First-principles data

crystal  space group  functional  volume [Å^3/atom]
La3Y2GaO9  P3m1  hybrid DFT (HSE06)  14.3